Calculated properties

## orthorhombic scandium indium oxide (Sc₂InO) (space group Cmcm, no. 63)
DFT (r2SCAN) results
stiffness matrix element C44: 47.5 GPa
stiffness matrix element C55: 101 GPa
stiffness matrix element C66: 50.2 GPa

## cubic ordered Ta₀.₅Nb₀.₅V₂ (space group F-43m, no. 216)
DFT (r2SCAN) results
remark: metallic, and in good metals electrons carry most of the heat
electronic thermal conductivity at 300 K from the Wiedemann–Franz law (PBEsol): 7.9 W/(m·K)
bulk/shear modulus ratio: 8.79
P-wave velocity V_P: 5.14 km/s
shear wave velocity: 1.62 km/s
mean acoustic wave velocity: 1.84 km/s
θ_D: 222 K
minimum lattice thermal conductivity: 0.77 W/(m·K)

## orthorhombic hafnium chromium phosphide (HfCrP) (space group Pnma, no. 62), Bi in dilute solid solution
DFT (r2SCAN) results
remark: it replaces P
ΔH_soln (at solute saturation): 2.27 eV
volume change: 17.4 Å³ per solute atom

## Ca2MgSb2 (space group Cmc21)
DFT (r2SCAN) results
powder SHG coefficient: 13.3 pm/V
max. d_SHG (all polarizations parallel): 19.2 pm/V
Miller's rule coefficient Δ: 0.024 pm/V

## hexagonal strontium indium phosphide (SrIn₂P₂) (space group P6₃/mmc, no. 194)
r2SCAN+rVV10 shifted to the HSE06 gap results
real part of the refractive index at 589 nm with the electric field perpendicular to c: 3.62
refractive index along the c axis at 589 nm: 3.75

## Ge(100) (Fd-3m)/YN(100) (Fm-3m)
r2SCAN+rVV10 results
ideal work of separation (W_sep): 1.06 J/m^2
shortest interatomic distance across the interface: 1.99 angstrom
interfacial dipole: 1.86 eV

## KCeNiS3 (space group Cmcm)
r2SCAN+SOC results
orbital moment per Ce atom (M ∥ c): -0.110 μB
orbital moment per Ni atom (M ∥ c): 0.092 μB
orbital magnetic moment of cerium with spins along the a axis: -0.113 μB
orbital magnetic moment of nickel with spins along the a axis: 0.065 μB

## hexagonal C₃SeZn₃ (space group P-6m2, no. 187)
SevenNet-l3i5 (machine-learned potential) results
frequency of the lowest Γ-point optical mode (negative values denote imaginary frequencies): -182.8 cm^-1

## orthorhombic magnesium zinc oxide (Mg₂ZnO₃) (space group Immm, no. 71)
GLLB-SC results
calculated smallest valence-to-conduction band gap at the same k-point: 5.883 eV

## IrPtSi2 (space group Pmc21)
DFT (r2SCAN) results
stiffness matrix element C44: 111 GPa
stiffness matrix element C55: 80.9 GPa
stiffness matrix element C66: 120 GPa

## W3O8 (space group P21)
r2SCAN+U results
ρ: 6.09 g/cm³
E_hull (compound itself excluded from the hull): 94 meV/atom

## tetragonal Rh₅Fe intermetallic (space group P4/mmm, no. 123)
rMS-RPBEl results
calculated energy gap: 0.00 eV

## rhombohedral titanium molybdenum nitride (Ti₇MoN₈) (space group R3m, no. 160)
r2SCAN with the coupling to phonons results
linear specific heat coefficient at the r2SCAN level: 25.04 mJ/(mol K²)

## L12 Pd₃Ti, -0.75% biaxial strain in the (111) plane
DFT (r2SCAN) results
frequency of the lowest Γ-point optical mode (negative values denote imaginary frequencies): 137.7 cm^-1

## trigonal cesium sodium ruthenium chloride (Cs₂NaRuCl₆) (space group P-3m1, no. 164)
hybrid DFT (HSE06) results
calculated energy gap: 2.12 eV

## orthorhombic SrZnAl intermetallic (space group Cmce, no. 64)
DFT (r2SCAN) results
visible transmittance T_vis at a film thickness of 10 nm: 61 %
energy width ΔE of the hyperbolic window: 0.00 eV
⟨ε_2^inter⟩ (800–2500 nm): 36

## rhombohedral La₈P₃SbTe₄ (space group R-3m, no. 166)
r2SCAN+rVV10 results
perceptual lightness L*: 59
CIE 1976 a* coordinate: -4
b* value: -3
CIELAB chroma C*: 5

## hexagonal scandium selenide (Sc₂Se) (space group P6₃/mmc, no. 194)
hybrid DFT (HSE06) results
highest Sc on-site moment magnitude within atom-centered spheres: 0.33 μB

## ZrPtCu2 (space group P4/mmm)
BLYP results
calculated energy gap: 0.00 eV

## tetragonal calcium cobalt carbide (CaCoC) (space group P4/nmm, no. 129)
PET-OMat-S (machine-learned potential) results
bulk modulus B_0: 69 GPa

## hexagonal bismuth niobium sulfide (Bi₂Nb₃S₆) (space group P6₃/mcm, no. 193)
DFT (r2SCAN) results
perceptual lightness L*: 66
CIE 1976 a* coordinate: 4
b* value: -4
CIELAB chroma C*: 6

## triclinic bismuth vanadium oxide (BiV₅O₁₀) (space group P1, no. 1)
r2SCAN+U results
net spin magnetic moment including spin–orbit interaction: 6.99 μB per formula unit

## orthorhombic mercury beryllium selenide (Hg₂Be₃Se₃) (space group Pmm2, no. 25), (010) surface
r2SCAN+rVV10 results
E_surf: 0.16 J/m^2

## orthorhombic GdCo₂CmO₆ (space group Pmc2₁, no. 26)
r2SCAN+U results
enthalpy of formation: -2.47 eV atom⁻¹

## wurtzite AlN (space group P63mc), Ca on Al's site next to Li on Al's site
DFT (r2SCAN) results
binding energy (energy released on pairing) for Ca_Al (q = 0) + Li_Al (q = 0) → (Ca_Al-Li_Al) (q = 0): 0.63 eV
binding energy (energy released on pairing) for Ca_Al (q = -1) + Li_Al (q = -1) → (Ca_Al-Li_Al) (q = -2): -0.05 eV
binding energy (energy released on pairing) for Ca_Al (q = -1) + Li_Al (q = -2) → (Ca_Al-Li_Al) (q = -3): -0.87 eV

## tetragonal CaYGa₄ intermetallic (space group I-4m2, no. 119)
DFT (r2SCAN) results
resistivity–mean free path product along the worst axis: 20.7 ×10⁻¹⁶ Ω m²

## hexagonal yttrium iron silicide (YFe₃Si₂) (space group P6₃/mmc, no. 194)
DFT (r2SCAN) results
shear modulus: 78.2 GPa
Young's modulus (Y): 194 GPa
Poisson's ratio: 0.24
ρ: 5.78 g/cm³
bulk modulus of elasticity: 121 GPa
Ranganathan–Ostoja-Starzewski anisotropy index: 0.17

## 2H-tungsten diselenide
full matrix elements in PBEsol, on HSE06's bands results
electron mobility calculated with full electron–phonon matrix elements: 200 cm² V⁻¹ s⁻¹

## rhombohedral Br₁₂Ca₇S (space group R-3, no. 148)
r2SCAN+rVV10 results
average Bader charge of Ca: 1.55 e
average Bader charge of S: -1.53 e
average Bader charge of Br: -0.78 e

## orthorhombic La₃Pt₄In₄ intermetallic (space group Immm, no. 71)
DFT (r2SCAN) results
⟨ε_2^inter⟩ (800–2500 nm): 38

## tetragonal Ge₂La₂NSc₂ (space group I4/mmm, no. 139)
HSEsol results
density of electronic states g(E) within roughly 0.4 eV on either side of the Fermi level: 0.492 states/eV per atom

## rhombohedral iron gallium telluride (FeGa₂Te₅) (space group R-3m, no. 166)
r2SCAN+rVV10 results
ρ: 6.60 g/cm³
E_hull (compound itself excluded from the hull): 136 meV/atom
cohesive energy: 3.08 eV atom⁻¹
DOS at the Fermi level: 0.36 per eV per atom